Formula & Symmetry & System & Theory & Remark & Result \\
\hline
palladium(II) hexafluoroantimonate & P-1 & holes & r2SCAN+SOC & The undoped crystal's own electrons and holes change the coefficient by 10 μV/K or more up to 10¹⁹ per cm³ at 600 K and up to 10²⁰ at 900 K, and the second set's often at heavier doping and lower temperature too. Those values, of which some even have their sign reversed, hang on the gap, and on giving electrons and holes the same relaxation time. r2SCAN usually makes a gap too narrow. HSE06 gives these bands a gap of 2.87 eV; The holes are so heavy that they may hop rather than move in bands, which the calculation assumes & S (600 K, doping 1e+18 cm⁻³) -120 μV/K; S (600 K, doping 1e+19 cm⁻³) 563 μV/K; S (600 K, doping 1e+20 cm⁻³) 398 μV/K; S (600 K, doping 1e+21 cm⁻³) 192 μV/K \\
K2Y4Cu4Se9 & C2/m & - & r2SCAN & - & vibrational free energy at 50 K 23 meV per atom; vibrational free energy at 100 K 18 meV per atom; vibrational free energy at 200 K -6 meV per atom; vibrational free energy at 298 K -41 meV per atom; vibrational free energy at 600 K -193 meV per atom; vibrational free energy at 1000 K -454 meV per atom \\
Sr$_{3}$VSb$_{3}$ & Cmce & - & r2SCAN & - & ΔH$_{f}$ -0.95 eV per atom \\
Pd$_{4}$CuAl$_{5}$ & P4/mmm & - & r2SCAN & - & ε$_{2}$^inter(0.5 eV) 88; ε$_{2}$^inter(0.75 eV) 31; ε$_{2}$^inter(1 eV) 14; ε$_{2}$^inter(1.25 eV) 9.0; ε$_{2}$^inter(1.5 eV) 5.8; ε$_{2}$^inter(2 eV) 5.0 \\
Ba$_{3}$SrP$_{2}$N$_{6}$ & P-3m1 & - & HSE06 & - & calculated minimum direct band gap 1.66 eV; calculated E$_{g}$ (with SOC) 1.67 eV \\
amorphous Hf59Al36Zr5 oxide & - & - & r2SCAN+rVV10 & a learned potential made the glass & ⟨Z*⟩ of Al 3.03 e; ⟨Z*⟩ of Hf 4.81 e; ⟨Z*⟩ of O -2.28 e; ⟨Z*⟩ of Zr 4.84 e \\
Cd$_{4}$Se$_{3}$Te & Pm & - & HSE06 & - & a 7.214 angstrom; unit cell dimension b 4.424 angstrom; c lattice constant 7.651 angstrom; crystal density 5.537 g/cm^3; average nearest-neighbor distance 2.680 angstrom; ∠(a, c) of the conventional cell 90.02 degrees \\
Ag$_{2}$Al$_{2}$Te$_{3}$S(11-1) surface & C2 & outermost layer AgAlTe, subsurface S, from the bulk band edges & HSE06 & - & valence band maximum below the vacuum level 5.77 eV \\
Cs$_{4}$IrO$_{5}$ & I4 & - & r2SCAN & - & ΔH$_{f}$ -1.29 eV per atom \\
RbNaTiGeO$_{5}$ & Cmme & - & r2SCAN & - & magnetic moment 0.00 μB per atom \\
Ba2IrO5 & Pnma & neutral Ba vacancy, site 4c at 0.02 0.25 0.21, Ba-rich & r2SCAN & - & formation energy E$_{f}$ 7.97 eV \\
tetragonal Cs₂RuCl₄F₂ & I4/mmm & - & r2SCAN+rVV10 & - & magnetic moment 0.00 μB per atom \\
Co$_{16}$Si$_{15}$Bi(111) surface & Fm-3m & - & r2SCAN & perhaps lowered by a distortion & E$_{surf}$ 0.77 J/m² \\
NaCdSb & Pnma & - & r2SCAN+rVV10 & - & shear modulus 17.3 GPa; E 45.0 GPa; Poisson's ratio 0.30; crystal density 5.39 g/cm^3; inverse volume compressibility 37.2 GPa; universal anisotropy index A^U 0.77 \\
In$_{6}$MoO$_{12}$ & R-3 & - & r2SCAN & - & shear modulus 67.6 GPa; E 179 GPa; Poisson's ratio 0.33; crystal density 6.94 g/cm^3; inverse volume compressibility 172 GPa; universal anisotropy index A^U 0.39 \\
magnesium germanium nitride & Cm & $\mathrm{Mg_{Ge}}$ defect, Wyckoff site 2a, x = 0.75, y = 0, z = 0.27 & r2SCAN with HSE06 band edges & further charges may be stable & no-phonon line energy for electron trapping by the defect in charge state -1 1.68 eV; relaxation energy for electron capture in charge state -1 0.55 eV; mean phonon energy of the q → q − 1 electron-capture transition with q = -1 62 meV; Huang–Rhys factor S (lower bound, electron capture, q = -1) 8.8; classical barrier for nonradiative electron capture in the -1 charge state 0.58 eV; luminescence band maximum for radiative capture of an electron by the defect with charge -1 1.13 eV \\